MnH2Br4 (P-1) by r2SCAN+U+rVV10 => principal EFG component Vzz at the Mn site 3.47 ×10²¹ V/m², Mn-site field-gradient asymmetry parameter 0.28, magnitude of the Mn quadrupole coupling constant 27.7 MHz, highest NQR transition frequency for Mn 8.19 MHz, principal EFG component Vzz at the H site 1.46 ×10²¹ V/m², H-site field-gradient asymmetry parameter 0.03
CaMg3Ag (Cmmm, no. 65) by r²SCAN => principal EFG component Vzz at the Ca site -1.03 ×10²¹ V/m², Ca-site field-gradient asymmetry parameter 0.63, magnitude of the Ca quadrupole coupling constant 1.02 MHz, highest NQR transition frequency for Ca 0.209 MHz, principal EFG component Vzz at the Ag site 3.35 ×10²¹ V/m², Ag-site field-gradient asymmetry parameter 0.62
LiYbNb2O6F (I-4m2, no. 119) by r²SCAN => principal EFG component Vzz at the Li site 0.21 ×10²¹ V/m², Li-site field-gradient asymmetry parameter 0.00, magnitude of the Li quadrupole coupling constant 0.198 MHz, highest NQR transition frequency for Li 0.099 MHz, principal EFG component Vzz at the Nb site 3.52 ×10²¹ V/m², Nb-site field-gradient asymmetry parameter 0.11
Mg2IBr3 (P-3m1, no. 164) by r2SCAN+rVV10 => principal EFG component Vzz at the I site 1.88 ×10²¹ V/m², I-site field-gradient asymmetry parameter 0.00, magnitude of the I quadrupole coupling constant 31.2 MHz, highest NQR transition frequency for I 9.36 MHz, principal EFG component Vzz at the Br site -4.65 ×10²¹ V/m², Br-site field-gradient asymmetry parameter 0.59
Mn3Pt12In (P4/mmm, no. 123) by r²SCAN => principal EFG component Vzz at the In site 1.55 ×10²¹ V/m², In-site field-gradient asymmetry parameter 0.00, magnitude of the In quadrupole coupling constant 28.8 MHz, highest NQR transition frequency for In 4.81 MHz
Zr11VO24 (Pmm2, no. 25) by r2SCAN+U => principal EFG component Vzz at the V site -3.16 ×10²¹ V/m², V-site field-gradient asymmetry parameter 0.25, magnitude of the V quadrupole coupling constant 3.97 MHz, highest NQR transition frequency for V 0.846 MHz
Ti3N2S (P63/mmc, no. 194) by r²SCAN => principal EFG component Vzz at the N site -0.23 ×10²¹ V/m², N-site field-gradient asymmetry parameter 0.00, magnitude of the N quadrupole coupling constant 0.112 MHz, highest NQR transition frequency for N 0.084 MHz, principal EFG component Vzz at the S site 3.77 ×10²¹ V/m², S-site field-gradient asymmetry parameter 0.00
Ag2MnGeTe4 (I-42m, no. 121) by r2SCAN+rVV10 => principal EFG component Vzz at the Ag site -2.57 ×10²¹ V/m², Ag-site field-gradient asymmetry parameter 0.02, principal EFG component Vzz at the Mn site 2.66 ×10²¹ V/m², Mn-site field-gradient asymmetry parameter 0.01, magnitude of the Mn quadrupole coupling constant 21.2 MHz, highest NQR transition frequency for Mn 6.36 MHz
SiCl3F (Pnma, no. 62) by r2SCAN+rVV10 => principal EFG component Vzz at the Si site -0.28 ×10²¹ V/m², Si-site field-gradient asymmetry parameter 0.05, principal EFG component Vzz at the F site 11.2 ×10²¹ V/m², F-site field-gradient asymmetry parameter 0.04
K2Pt(CN)6 (P-31m, no. 162) by r²SCAN => principal EFG component Vzz at the K site 0.84 ×10²¹ V/m², K-site field-gradient asymmetry parameter 0.00, magnitude of the K quadrupole coupling constant 1.23 MHz, highest NQR transition frequency for K 0.615 MHz, principal EFG component Vzz at the C site -4.36 ×10²¹ V/m², C-site field-gradient asymmetry parameter 0.07
La2Mg4RuPd (Amm2, no. 38) by r²SCAN => principal EFG component Vzz at the Ru site 12.6 ×10²¹ V/m², Ru-site field-gradient asymmetry parameter 0.56, magnitude of the Ru quadrupole coupling constant 140 MHz, highest NQR transition frequency for Ru 39.9 MHz, principal EFG component Vzz at the Pd site 12.1 ×10²¹ V/m², Pd-site field-gradient asymmetry parameter 0.28
La2CoInBi (P4/mmm, no. 123) by r2SCAN+rVV10 => principal EFG component Vzz at the La site 12.5 ×10²¹ V/m², La-site field-gradient asymmetry parameter 0.89, magnitude of the La quadrupole coupling constant 62.2 MHz, highest NQR transition frequency for La 12.2 MHz, principal EFG component Vzz at the Co site -14.2 ×10²¹ V/m², Co-site field-gradient asymmetry parameter 0.00